formula & space group & functional & result \\
\hline
C₂₅H₃₀Ag₂B₂F₈N₁₀O₂ & #1 & r²SCAN+rVV10 & energy above the convex hull 248 meV atom⁻¹; atomization energy per atom 4.79 eV atom⁻¹; mass per unit volume 2.01 g cm⁻³ \\
Lu5Sn3 & P63/mcm & r2SCAN meta-GGA & real permittivity ε′ at 633 nm 7.5; imaginary dielectric function ε2(633 nm) 23 \\